Computed values

We ran r2SCAN on Ti₄NbMo₃Fe₄ [#10] and found that its shortest bond length from Fe to its first coordination sphere is 2.438 Å and its d_max from Fe to its first coordination shell is 3.040 Å.